DFT results

r²SCANh predicts that pyrochlore Mo<sub>2</sub>Y<sub>2</sub>O<sub>7</sub> has a magnetic moment of 0.36 μ_B/atom.
HSE gives Sn<sub>2</sub>MgO<sub>5</sub> (#9) a magnetic moment of 0.00 μ_B/atom.
r²SCAN+rVV10 predicts that Cu5AlO3S (P-3m1) has a magnetic moment of 0.00 μ_B/atom.
HISS predicts that the (101) surface of Co3PdNi2 (P4/mmm) (4.9 Å film) has a magnetic moment of 1.44 μ_B/atom.